Computed values

r2SCAN+rVV10 gives Cs2Hg2MgTe4 [I222, No. 23] a total magnetic moment of 0.00 μB/formula unit. PBEsol predicts that CaSi2Tc2 [I4/mmm, No. 139] has a net magnetic moment of 0.00 μB per formula unit. r2SCAN gives Ag2BaSnTe4 [I222, No. 23] a total magnetic moment of 0.00 μB/formula unit. r2SCAN gives RbAuSb [Cmcm] a net magnetic moment of 0.00 μB per formula unit. PBEsol+U gives EuAgAl3 [I4mm] (remark: another spin order may be lower) a total magnetic moment per formula unit of 7.08 μB. PBE gives HfS8Ti2V [P2, No. 3] (remark: another spin order may be lower) a magnetic moment of 1.00 μB/formula unit. PBEsol gives PdFeCo3Ni3 [P4mm] (remark: another spin order may be lower) a total magnetic moment of 10.05 μB per formula unit. HSE03 predicts that CrHfN3Ti [Imm2, No. 44] (remark: another spin order may be lower) has a net magnetic moment of 2.57 μB/formula unit. r2SCAN+rVV10 predicts that KPtGa2 [R-3m] has a total magnetic moment per formula unit of 0.00 μB. r2SCAN+rVV10 gives CaMg4Te5 [I-4] a net moment of 0.00 μB/formula unit. PBEsol gives BCoNi [Ima2, No. 46] a total magnetic moment of 0.35 μB per formula unit. r2SCAN+rVV10 predicts that BaI3Tl [Cmcm, No. 63] has a magnetic moment of 0.00 μB/formula unit. PBEsol predicts that Sn2V [P6422, No. 181] has a total spin moment per formula unit of 0.49 μB. HSE06 predicts that BaFe2O6 [P-31m, No. 162] (remark: not the ground state) has a net moment of 6.00 μB/formula unit. r2SCANh predicts that CuSb2Te4Tl [R3m, No. 160] has a total magnetic moment per formula unit of 0.00 μB. r2SCAN gives FeZn2 [P4/mmm] (remark: the magnetic order is undecided) a magnetic moment of 2.08 μB per formula unit. r2SCAN+rVV10 predicts that BaLaYSnOS [P4/nmm] has a net magnetic moment of 0.00 μB/formula unit. r2SCAN predicts that B2Fe5 [Cmmm, No. 65] has a total spin moment of 12.20 μB per formula unit. r2SCAN+U gives Cl9Cu2PdRb3 [P-3m1, No. 164] a total magnetic moment per formula unit of 0.02 μB. r2SCAN gives CaTe4Y2 [C2/m, No. 12] a total magnetization of 0.00 μB per formula unit. LDA predicts that CrO6RbTe [P312, No. 149] (remark: other calculations of this phase find no net moment) has a total magnetic moment of 1.00 μB/formula unit. r2SCAN predicts that AuSn2 [Pa-3, No. 205] has a magnetic moment of 0.00 μB per formula unit. r2SCAN predicts that Ni5Pt2Rh [I4/mmm, No. 139] (remark: another spin order may be lower) has a magnetic moment of 5.75 μB per formula unit. LDA predicts that Fe3W [P4/mmm, No. 123] has a total magnetization of 6.07 μB per formula unit. r2SCAN+rVV10 predicts that defect chalcopyrite cadmium thiogallate has a magnetic moment per formula unit of 0.00 μB. r2SCAN gives BaAuSi [P-6m2] a magnetic moment of 0.00 μB/formula unit. r2SCAN gives Al4FeMn [P4/mmm, No. 123] (remark: other calculations of this phase find no net moment) a magnetic moment per formula unit of 2.13 μB. r2SCAN+rVV10 gives Al2Ca4Sb2Te3 [P63/mmc, No. 194] a total magnetic moment of 0.00 μB/formula unit. r2SCAN+rVV10 gives ThCu2Si2 [I4/mmm] a magnetic moment of 0.00 μB/formula unit. r2SCAN+rVV10 gives BSeBr [Pm] a net magnetic moment of 0.00 μB/formula unit. PBEsol gives Hf5Mo3O [P4/mmm, No. 123] a total spin moment of 0.00 μB per formula unit. r2SCAN+rVV10 gives zinc-blende cadmium oxide a net magnetic moment of 0.00 μB per formula unit.